First-principles data

compound; space group; method; plasma frequency [eV]; rms Fermi velocity [×10⁵ m/s]; resistivity times mean free path [×10⁻¹⁶ Ω m²]; lowest plasma frequency [eV]; highest plasma frequency [eV]; resistivity times mean free path along best axis [×10⁻¹⁶ Ω m²]
WIrPt; Imm2, #44; r2SCAN meta-GGA; 6.37; 6.71; 8.60; 3.84; 8.62; 4.64
SrZn2Si2; I4/mmm, #139; r2SCAN meta-GGA; 4.09; 9.11; 27.6; 3.30; 4.43; 24.6
Hf2FeAu; P4/mmm, #123; r2SCAN meta-GGA; 4.50; 4.80; 12.5; 2.75; 5.15; 9.74
ScZr2; C2/m, #12; r2SCAN meta-GGA; 2.69; 2.56; 19.8; 2.26; 3.07; 15.1